DFT results

Crystal & Space group & Case & Theory & Remark & Result \\
\hline
defect chalcopyrite ZnGa₂S₄ & - & - & r2SCAN & - & electron density-of-states effective mass 0.25 m0; effective DOS Nc (T = 300 K) 3.2e+18 per cm³; energy separation between the two lowest conduction bands 0.70 eV; valence-band hole effective mass 1.0 m0; effective hole mass for density of states calculations 3.7 m0; hole effective density of states (Nv) at 300 K 1.8e+20 per cm³ \\
CsCdScO₃ (cesium cadmium scandium oxide) & Cmcm, orthorhombic & - & r2SCAN & - & E_above_hull 10 meV/atom; cohesive energy Ec 4.74 eV atom⁻¹; ρ 5.69 g/cm3 \\
BaSrMnS3 & Pnma & - & r2SCAN+rVV10 & - & highest spin moment in any atom-centred sphere 4.03 Bohr magnetons; energy difference E_non-AM − EAM between the most stable non-altermagnetic and altermagnetic orders -58 meV per magnetic atom \\
rutile GeO₂ & - & N–vacancy complex (N_O–v_O) & r2SCAN & N_O–v_O(+4) may not be converged & binding energy (positive means attraction) for (N_O-v_O)[4+] formed from N_O[2+] + v_O[2+] 0.10 eV \\
Cu-Zn-Ga compound CuZn₃Ga & Cmcm, orthorhombic & - & r2SCAN & - & number of electrons in occupied 3d states per Cu atom 9.8; normalized first moment of the occupied Cu 3d projected density of states about EF -3.63 eV; number of electrons in occupied 3d states per Zn atom 10; normalized first moment of the occupied Zn 3d projected density of states about EF -7.99 eV; number of electrons in occupied 4s states per Ga atom 1.6; normalized first moment of the occupied Ga 4s projected density of states about EF -6.88 eV \\
Y-Au-Ga compound YAu₃Ga & Pnma, orthorhombic & - & r2SCAN & - & zz component of the Y electric-field-gradient tensor in its principal axis system -6.96 ×10²¹ V/m²; EFG asymmetry parameter η at the Y site 0.68; zz component of the Ga electric-field-gradient tensor in its principal axis system 5.94 ×10²¹ V/m²; EFG asymmetry parameter η at the Ga site 0.94; Ga quadrupolar coupling magnitude 24.6 MHz; highest zero-field quadrupole resonance frequency of the Ga nuclei 14.0 MHz \\
Mg₂Zn₃S₃Te₂ & R3m, rhombohedral & - & PET-OMat-S (machine-learned potential) & - & Voigt–Reuss–Hill shear modulus 18.93 GPa; Young's modulus (Voigt–Reuss–Hill average) 50.43 GPa; single-crystal elastic constant C11 82.61 GPa; single-crystal elastic constant C12 42.06 GPa; single-crystal elastic constant C13 28.64 GPa; single-crystal elastic constant C33 86.76 GPa \\
SrCaOs₆Pt₂Sb₂₄ & R3̄, rhombohedral & (101̄1) face & r2SCAN & may be polar & specific surface energy 0.97 J/m2 \\
BaHfN₂ (barium hafnium nitride) & P4/nmm, tetragonal & missing N atom & r2SCAN, against HSE06's band edges & - & min(ET − EV, EC − ET) for the deepest defect level 1.10 eV \\
Os-Ta-Al compound Os₂TaAl & P3̄m1, trigonal & (101̄0) face & r2SCAN & - & specific surface energy 3.35 J/m2 \\
Cr4NiGaS8 & F-43m & - & r2SCAN & doubtful: the run may have ended in a false, metastable or unconverged electronic or spin state & heat of formation -0.97 eV atom⁻¹ \\
C₁₀H₂₀CuN₂O₆ & P2₁/c, monoclinic & - & r2SCAN+rVV10 & - & Cu quadrupolar coupling magnitude 66.6 MHz; highest zero-field quadrupole resonance frequency of the Cu nuclei 33.7 MHz \\
ZnV3O8 & Iba2 & - & r2SCAN+U shifted to the HSE06 gap & - & long-wavelength refractive index 2.17; high-frequency dielectric constant 4.71; optical constant n at 589 nm 2.26; long-wavelength Δn 0.086; birefringence Δn at 589 nm 0.099; Abbe number (νd) 16 \\
CuAuAgIn & I-4m2 & - & r2SCAN-L & - & volume per atom 17.3 Å³/atom \\
BaThAs2 & R-3m & - & HSE06 & - & calculated minimum direct band gap 0.95 eV; calculated Eg (with SOC) 0.51 eV; calculated direct band gap with SOC 0.73 eV \\
Ba₂NbIrO₆ (barium niobium iridium oxide) & Fm3̄m, cubic & - & HSE06 & doubtful & hole conductivity effective mass (directional harmonic mean) 1.670 m0 \\
ordered GaAs₀.₈₇₅P₀.₁₂₅ & F4̄3m, cubic & As self-interstitial, under the most favorable growth conditions for the defect & r2SCAN with HSE06 band edges & - & formation energy (charge +1, Fermi level at VBM) 3.23 eV; formation energy (charge 0, Fermi level at VBM) 3.47 eV; formation energy (charge -1, Fermi level at VBM) 4.40 eV \\
2H-TaS₂ & P6₃/mmc, hexagonal & Cd on the Ta site, sublattice concentration 1/8 & r2SCAN-L & doubtful: it includes the strain energy of another functional's geometry & substitution energy 3.85 eV \\
Ga₅O₇(OH) & P6₃mc, hexagonal & - & r2SCAN & signs depend on the cell's orientation & second-order nonlinear coefficient d33 -0.61 pm/V; second-order nonlinear coefficient d31 0.16 pm/V \\
Sr₂SnSe₃F₂ & Pnma, orthorhombic & - & r2SCAN+SOC & - & valence-band spin splitting 0.00 meV; spin-splitting parameter α of the valence band 0.00 eV Å; CB spin splitting 0.00 meV; coefficient α of the linear-in-k spin splitting in the conduction band 0.00 eV Å \\
TaS3 & P21/m & - & r2SCAN+rVV10 & - & average phonon frequency of the Ta atoms 147 cm^-1; average phonon frequency of the S atoms 278 cm^-1 \\
FrRbTe₅ (francium rubidium telluride) & Cm, monoclinic & - & r2SCAN+rVV10 & - & mean Bader basin volume V_Bader of Fr 42.1 Å3; mean Bader basin volume V_Bader of Rb 30.7 Å3; mean Bader basin volume V_Bader of Te 42.9 Å3 \\
Co-Sn compound Co₃Sn₄ & R3̄m, rhombohedral & - & r2SCAN & - & heat of formation 0.09 eV atom⁻¹ \\
CeNI & P4/nmm, tetragonal & - & r2SCAN shifted to the HSE06 gap+SOC & - & long-wavelength refractive index 2.74; high-frequency dielectric constant 7.51; optical constant n at 589 nm 3.41; long-wavelength Δn 0.233; birefringence Δn at 589 nm 0.452; lowest photon energy with direct absorption coefficient α_dir ≥ 1 μm⁻¹ 1.96 eV \\
KCd₄As₃ (potassium cadmium arsenide) & R3̄m, rhombohedral & - & r2SCAN+rVV10 & may be too low, without LO-TO splitting & largest phonon frequency in the Brillouin zone 208 cm^-1 \\
ZnAl₂O₄ spinel & - & - & DD-r2SCANH with spin-orbit coupling & - & DD-r²SCANH Eg(min. direct) − Eg(fundamental) 0.00 eV \\
C₉H₄N₃OSTl & P2₁/c, monoclinic & - & r2SCAN+rVV10 & - & out-of-plane hole effective mass (⊥ ab) 11 m0; m*h,b 13 m0 \\
single-layer arsenene on a Ga(010) electrode & - & - & r2SCAN+rVV10 & the sheet didn't stay whole & unrelaxed W_sep 1.268 J/m2; sheet-to-surface distance 2.385 Å; work function Φ of the contact 4.908 eV; shift of the vacuum level caused by the 2D overlayer -0.625 eV \\
Ti₅GeSb₂ & I4/mcm, tetragonal & - & r2SCAN & - & L* (CIELAB colour) 72; a* coordinate in CIELAB color space 2; b* coordinate in CIELAB colour space -1; CIELAB chroma C* 2 \\
RbAgH₃ (rubidium silver hydride) & I4/mmm, tetragonal & - & HSE06 & - & minimum optical phonon frequency ω_min at the Γ point (imaginary modes negative) 50.38 cm^-1 \\
K₂PbCdI₆ (potassium lead cadmium iodide) & R3, rhombohedral & - & r2SCAN+rVV10 & - & volume per atom 42.2 Å³/atom \\
Fe-Co compound Fe₂Co₅ & P1̄, triclinic & - & r2SCAN & - & dNN(Co–Co) 2.43 Å; closest Fe–Co contact distance 2.43 Å \\